First-principles data

r2SCAN+U gives LiV3O3F7 (P1) (remark: the magnetic order is undecided) a site magnetic moment (max.) of 0.82 μ_B, a magnetisation μ0M of 0.00 T and an energy of the lowest non-ferromagnetic order relative to the ferromagnetic state of -2.9 meV per magnetic atom. r²SCAN gives Ti2CoS4 (C2/m, #12) (at p = 4 GPa) a computed bandgap energy of 0.00 eV. HSE06 gives the In–B complex (InGa–BGa) in gallium(III) nitride (GaN) a trap level Et − Ev (0/1+) of 0.12 eV and a donor ionization energy (0/1+) of 3.08 eV. GGA-PBEsol predicts that AgZrHf (I4mm, #107) (remark: without LO-TO splitting) has a maximum zone-center phonon frequency (no LO-TO splitting) of 187 cm⁻¹. r2SCAN+rVV10 shifted to the HSE06 gap gives InBiSr2Te5 (Cmc21, #36) a computed absorption edge offset above Eg of 0.32 eV, a direct absorption edge (α = 10 μm⁻¹) of 2.14 eV, an absorption coefficient at 589 nm from direct transitions of 8.5 per μm and an ideal solar cell efficiency for a 0.5 μm thick absorber with direct absorption only of 23.9 %. r2SCAN+rVV10 gives K2NaSbSeS3 (Pnma) a formation enthalpy of -0.98 eV per atom. HSE06 gives spinel zinc gallate (Fd-3m, #227) (at p = 1.5 GPa) a computed minimum direct band gap of 4.610 eV. PET-OMAD-S (machine-learned potential) predicts that chalcopyrite ZnGeAs2 (I-42d) (+3.6% biaxial strain in the (001) plane, other dimensions held) has a softest optical mode frequency at q = 0 (negative if unstable) of 75.24 cm⁻¹. r²SCAN gives BaBiGaO4 (P21/m) an electron density-of-states effective mass of 3.1 m₀, an effective density of states in the conduction band at room temperature of 1.4e+20 cm^-3, a splitting between the lowest and second-lowest conduction bands of 0.00 eV, a hole effective mass of 10 m₀, a DOS effective mass m*_DOS (holes) of 17 m₀ and a 300 K effective density of valence-band states NV of 1.8e+21 cm^-3. r²SCAN predicts that Ru2Ba2Ge2N (C2/m, #12) has a plasma frequency of 3.10 eV, a Fermi velocity vF (rms) of 4.72 ×10⁵ m/s, a ρ0λ product of 25.7 ×10⁻¹⁶ Ω m², a minimum plasma frequency of 1.84 eV, a highest plasma frequency ωp in any direction of 4.15 eV and a ρλ product along the best axis of 14.6 ×10⁻¹⁶ Ω m². r²SCAN predicts that orthorhombic yttrium nickelate has a magnetisation μ0M of 0.22 T. r²SCAN predicts that a (101)-oriented surface of L10 GaMn has a workfunction of 4.54 eV.